[r2SCAN+rVV10] BaMgSn2Zn (P4/nmm, No. 129), wavelength: 633, thickness: 10: minimum principal-axis plasma energy ħω_p,min = 1.10 eV, plasma frequency anisotropy ω_p,mid/ω_p,max along the principal axes = 1, reflectance at 633 nm = 45 %, quasi-static Q_LSPR (−ε_1/ε_2) at 633 nm = 0.00, L* = 76, a* (CIE 1976 L*a*b*) = -3
[r²SCAN] Ca5Na2O5 (I4/mmm, No. 139), wavelength: 633, thickness: 10: minimum principal-axis plasma energy ħω_p,min = 0.10 eV, plasma frequency anisotropy ω_p,mid/ω_p,max along the principal axes = 1, width of the transparency window above the lowest plasmon = 2.85 eV, reflectance at 633 nm = 19 %, quasi-static Q_LSPR (−ε_1/ε_2) at 633 nm = 0.38, L* = 40
[r²SCAN] SbTe4Y (P4/nmm, No. 129), wavelength: 850, thickness: 10: minimum principal-axis plasma energy ħω_p,min = 0.69 eV, reflectance at 850 nm = 76 %, quasi-static Q_LSPR (−ε_1/ε_2) at 850 nm = 1.87, L* = 82, a* (CIE 1976 L*a*b*) = 1, b* = 13
[r²SCAN] SrPtCd (P-62m), wavelength: 633, thickness: 10: minimum principal-axis plasma energy ħω_p,min = 3.97 eV, reflectance at 633 nm = 65 %, quasi-static Q_LSPR (−ε_1/ε_2) at 633 nm = 0.70, L* = 81, a* (CIE 1976 L*a*b*) = 0.00, b* = 16